Calculated properties

According to r²SCAN+rVV10 shifted to the HSE06 gap, EuIn₂Se₂S₂ [Cccm, orthorhombic] has a computed onset above band gap of 0.05 eV, an onset of direct absorption at 10 per μm of 2.02 eV, a direct absorption at 589 nm of 11 per μm and an efficiency of an ideal solar cell 0.5 μm thick by direct absorption of 26.2 %.
According to r²SCAN shifted to the HSE06 gap, Ag2Cu2TiS4 [I-42m] has a computed onset above band gap of 0.29 eV, an onset of direct absorption at 10 per μm of 2.94 eV, a direct absorption at 589 nm of 0.00 per μm and an efficiency of an ideal solar cell 0.5 μm thick by direct absorption of 6.3 %.
According to r²SCAN+rVV10 shifted to the HSE06 gap, BaCuBr₅ [C2/c, monoclinic] has a computed onset above band gap of 0.52 eV, an onset of direct absorption at 10 per μm of 1.20 eV, a direct absorption at 589 nm of 41 per μm and an efficiency of an ideal solar cell 0.5 μm thick by direct absorption of 13.7 %.
According to r²SCAN+rVV10 shifted to the HSE06 gap, Na₃Ba₂NpS₆ [C2/m, monoclinic] has a computed onset above band gap of 0.38 eV, an onset of direct absorption at 10 per μm of 2.69 eV, a direct absorption at 589 nm of 0.23 per μm and an efficiency of an ideal solar cell 0.5 μm thick by direct absorption of 16.4 %.
According to r²SCAN+U shifted to the HSE06 gap, Sr₃Ga₈Ti₃O₂₀ [P1̄, triclinic] has a computed onset above band gap of 0.21 eV, an onset of direct absorption at 10 per μm of 1.87 eV, a direct absorption at 589 nm of 2.5 per μm and an efficiency of an ideal solar cell 0.5 μm thick by direct absorption of 13.9 %.
At the r²SCAN+rVV10 shifted to the HSE06 gap level, NdSm₃S₆ [P2₁/m, monoclinic] (remark: 4f levels left out) shows a computed onset above band gap of 0.60 eV, an onset of direct absorption at 10 per μm of 3.60 eV, a direct absorption at 589 nm of 0.049 per μm and an efficiency of an ideal solar cell 0.5 μm thick by direct absorption of 10.8 %.
According to r²SCAN shifted to the HSE06 gap+SOC, LiTlPb₂Br₆ [R3, rhombohedral] has a computed onset above band gap of 0.04 eV, an onset of direct absorption at 10 per μm of 3.12 eV, a direct absorption at 589 nm of 0.00 per μm and an efficiency of an ideal solar cell 0.5 μm thick by direct absorption of 11.1 %.
According to r²SCAN+U shifted to the HSE06 gap, MgFeCrO₄ [Imma, orthorhombic] has a computed onset above band gap of 0.32 eV, an onset of direct absorption at 10 per μm of 3.71 eV, a direct absorption at 589 nm of 0.00 per μm and an efficiency of an ideal solar cell 0.5 μm thick by direct absorption of 4.9 %.
According to r²SCAN shifted to the HSE06 gap, MgZrS₃ [P2₁/m, monoclinic] has a computed onset above band gap of 0.37 eV, an onset of direct absorption at 10 per μm of 2.77 eV, a direct absorption at 589 nm of 0.32 per μm and an efficiency of an ideal solar cell 0.5 μm thick by direct absorption of 15.5 %.
According to r²SCAN+rVV10 shifted to the HSE06 gap, Rb2Cd2Se2S [C2/m] has a computed onset above band gap of 0.12 eV, an onset of direct absorption at 10 per μm of 3.24 eV, a direct absorption at 589 nm of 0.00 per μm and an efficiency of an ideal solar cell 0.5 μm thick by direct absorption of 14.0 %.
At the r²SCAN shifted to the HSE06 gap level, SrAgScSe₃ [Pnma, orthorhombic] shows a computed onset above band gap of 0.50 eV, an onset of direct absorption at 10 per μm of 2.85 eV, a direct absorption at 589 nm of 0.83 per μm and an efficiency of an ideal solar cell 0.5 μm thick by direct absorption of 17.4 %.
According to r²SCAN shifted to the HSE06 gap, Li₂PmCoH₈ [P3̄m1, trigonal] (remark: 4f levels left out) has a computed onset above band gap of 0.71 eV, an onset of direct absorption at 10 per μm of 2.90 eV, a direct absorption at 589 nm of 0.00 per μm and an efficiency of an ideal solar cell 0.5 μm thick by direct absorption of 5.2 %.
At the r²SCAN shifted to the HSE06 gap level, Ag₃PdF₆ [P2₁/c, monoclinic] shows a computed onset above band gap of 0.08 eV, an onset of direct absorption at 10 per μm of 2.04 eV, a direct absorption at 589 nm of 21 per μm and an efficiency of an ideal solar cell 0.5 μm thick by direct absorption of 24.9 %.
According to r²SCAN shifted to the HSE06 gap, K₄Zn₂SnGe [Amm2, orthorhombic] has a computed onset above band gap of 0.39 eV, an onset of direct absorption at 10 per μm of 1.88 eV, a direct absorption at 589 nm of 28 per μm and an efficiency of an ideal solar cell 0.5 μm thick by direct absorption of 15.7 %.
At the r²SCAN+rVV10 shifted to the HSE06 gap level, C₁₈H₁₄BrNO₂ [P1̄, triclinic] shows a computed onset above band gap of 0.03 eV, an onset of direct absorption at 10 per μm of 3.16 eV, a direct absorption at 589 nm of 0.00 per μm and an efficiency of an ideal solar cell 0.5 μm thick by direct absorption of 4.1 %.
According to r²SCAN+rVV10 shifted to the HSE06 gap, Rb₂TcIBr₅ [I4mm, tetragonal] has a computed onset above band gap of 0.22 eV, an onset of direct absorption at 10 per μm of 2.71 eV, a direct absorption at 589 nm of 0.00 per μm and an efficiency of an ideal solar cell 0.5 μm thick by direct absorption of 11.1 %.
At the r²SCAN+rVV10 shifted to the HSE06 gap level, Rb₂RuCl₅F [I4mm, tetragonal] shows a computed onset above band gap of 1.23 eV, an onset of direct absorption at 10 per μm of 3.31 eV, a direct absorption at 589 nm of 0.014 per μm and an efficiency of an ideal solar cell 0.5 μm thick by direct absorption of 2.3 %.
According to r²SCAN+U shifted to the HSE06 gap, Co₂FeF₈ [Fmm2, orthorhombic] has a computed onset above band gap of 0.04 eV, an onset of direct absorption at 10 per μm of 4.26 eV, a direct absorption at 589 nm of 1.2 per μm and an efficiency of an ideal solar cell 0.5 μm thick by direct absorption of 7.9 %.
According to r²SCAN shifted to the HSE06 gap, CsPdRu2O8 [C2/m] has a computed onset above band gap of 0.05 eV, an onset of direct absorption at 10 per μm of 1.17 eV, a direct absorption at 589 nm of 47 per μm and an efficiency of an ideal solar cell 0.5 μm thick by direct absorption of 31.6 %.
At the r²SCAN+rVV10 shifted to the HSE06 gap level, RbLiTeI₆ [P312, trigonal] shows a computed onset above band gap of 0.01 eV, an onset of direct absorption at 10 per μm of 2.65 eV, a direct absorption at 589 nm of 0.00 per μm and an efficiency of an ideal solar cell 0.5 μm thick by direct absorption of 11.6 %.
According to r²SCAN shifted to the HSE06 gap, Sr₂ZnRhO₆ [P2₁/c, monoclinic] has a computed onset above band gap of 0.20 eV, an onset of direct absorption at 10 per μm of 1.53 eV, a direct absorption at 589 nm of 41 per μm and an efficiency of an ideal solar cell 0.5 μm thick by direct absorption of 28.6 %.
According to r²SCAN shifted to the HSE06 gap, Ca₇V₃N₉ [P2₁/m, monoclinic] has a computed onset above band gap of 0.01 eV, a direct absorption at 589 nm of 6.4 per μm and an efficiency of an ideal solar cell 0.5 μm thick by direct absorption of 32.5 %.
At the r²SCAN shifted to the HSE06 gap level, Ag2PbCuF8 [P-1] shows a computed onset above band gap of 0.05 eV, an onset of direct absorption at 10 per μm of 1.98 eV and an efficiency of an ideal solar cell 0.5 μm thick by direct absorption of 22.8 %.
At the r²SCAN+rVV10 shifted to the HSE06 gap level, Tl₂DyBiSe₄ [P2/m, monoclinic] (remark: 4f levels left out) shows a computed onset above band gap of 0.85 eV, an onset of direct absorption at 10 per μm of 2.34 eV, a direct absorption at 589 nm of 6.6 per μm and an efficiency of an ideal solar cell 0.5 μm thick by direct absorption of 12.0 %.
According to r²SCAN+rVV10 shifted to the HSE06 gap, Al₂AsSe₄ [P4/nnc, tetragonal] has a computed onset above band gap of 0.16 eV, an onset of direct absorption at 10 per μm of 2.71 eV, a direct absorption at 589 nm of 0.00 per μm and an efficiency of an ideal solar cell 0.5 μm thick by direct absorption of 10.9 %.